DFT results

ScLaAgCu in F-43m; GGA-PBEsol; minimum optical phonon frequency ω_min at the Γ point (imaginary modes negative) 54.48 cm⁻¹